Simulation summary

crystal, symmetry, case, method, remark, result
tetragonal Ag16InAl7B8O32, No. 82, "temperature: 300, carriers: holes, doping: 19", AMSET in r2SCAN, -, AMSET hole drift mobility at room temperature 1 cm²/Vs; AMSET thermopower at room temperature for 10¹⁹ cm⁻³ hole doping 445 μV/K; maximum p-type power factor at room temperature from AMSET 0.9 μW/(cm K²)
tetragonal iron iridium silicide (Fe3Ir4Si), No. 139, -, PET-OMat-S (machine-learned potential), not the ground state; without LO-TO splitting, maximum zone-center phonon frequency (no LO-TO splitting) 310 cm-1